First-principles data

Formula; Space group; System; Functional; Result
Ca3Mg2Pd4; C2/m; -; r²SCAN; N(EF) 0.42 per eV per atom
ludwigite (BFeMg₂O₅); -; -; r²SCAN+U; "average QTAIM atomic volume of Mg 4.5 Å^3; average QTAIM atomic volume of Fe 7.7 Å^3; average QTAIM atomic volume of B 1.5 Å^3; average QTAIM atomic volume of O 13.5 Å^3"
S₂ZnZr₆; Pnnm; -; r²SCAN; "mean Bader charge on zirconium atoms 0.83 e; mean Bader charge on zinc atoms -1.68 e; mean Bader charge on sulfur atoms -1.66 e"
Hf₂N₆TaTi₃; C2/m; -; r²SCAN; compression modulus 286 GPa
MoN₂Ti; P6̄; -; r²SCAN; "basal-plane ρe-ph at room temperature 28.71 μΩ cm; c-axis resistivity due to electron-phonon scattering at room temperature 48.24 μΩ cm; λe-ph 0.199; electron MFP at room temperature 10.76 nm"
As₂CuF₂GaLa₄; P6₃/mmc; -; r²SCAN; average volume per atom 24 Å³ per atom
AlN(110); P4₂/mnm; 13.1 Å thick film; PET-OMat-S (machine-learned potential); E_surf 2.3 J m⁻²
Cl₆CuNa₃; R3̄m; -; r²SCAN+rVV10 shifted to the HSE06 gap; "theoretical optical absorption onset relative to Eg 0.09 eV; lowest photon energy with direct absorption coefficient α_dir ≥ 10 μm⁻¹ 1.76 eV; direct absorption coefficient at 589 nm 51 per μm; ideal solar cell efficiency η (thickness L = 0.5 μm, direct absorption) 28.6 %"
NaYI4; P2/c; -; r²SCAN+U ΔSCF, scaled to measurement; estimated energy of the first Ce³⁺ 4f–5d absorption band 3.14 eV
Ag₅F₁₂Ni₂; C2/m; -; r²SCAN+U; "shear modulus G 13.4 GPa; Young modulus 37.2 GPa; Poisson ratio (ν) 0.38; ρ 5.59 g/cm3; incompressibility K 50.0 GPa; universal elastic anisotropy (AU) 1.8"
MnO₆SnY₂; R3; at T = 300 K; r²SCAN+U; "percentage ratio of third-order to harmonic forces under classical thermal sampling 16; 100 × τ_4ph⁻¹/τ_total⁻¹ for heat-carrying modes 4; 100 × κC/(κP + κC) 4"
F₉HgK₃Zn₂; P3̄m1; -; r²SCAN; "mean Bader charge on potassium atoms 0.91 e; mean Bader charge on mercury atoms 1.31 e; mean Bader charge on zinc atoms 1.52 e; mean Bader charge on fluorine atoms -0.79 e"
V2AuSn; I4/mmm; -; r²SCAN; "antiferromagnetic-to-paramagnetic transition temperature 1390 K; TMF 1950 K; Weiss temperature -2110 K; width of the magnon spectrum 490 meV; speed of the fastest magnons 170 km s⁻¹; lowest magnon velocity 110 km s⁻¹"
Ag₂Ba₃S₄; C2/m; -; r²SCAN + SOC; "VB spin splitting 0.00 meV; valence-band spin-splitting coefficient α 0.00 eV Å; energy separation of the spin-split conduction bands 0.00 meV; spin-splitting parameter α of the conduction band 0.00 eV Å"
Al₄CaPd₈; I4/mmm; -; r²SCAN; "Drude plasma energy ħΩ_p 4.44 eV; root mean square (RMS) electron velocity on the Fermi surface 6.30 ×10⁵ m/s; bulk resistivity × electron mean free path 16.4 ×10⁻¹⁶ Ω m²; smallest intraband plasma frequency 4.31 eV; maximum plasma frequency 4.69 eV; resistivity scaling figure of merit ρλ for the best axis 13.9 ×10⁻¹⁶ Ω m²"
I₆SnSr₂; C2/m; -; r²SCAN+rVV10; "electron mass parallel to the b-axis 0.27 mₑ; electron effective mass at 3° from the normal to the ab plane 2.3 mₑ; electron mass 3° off the a-axis 16 mₑ"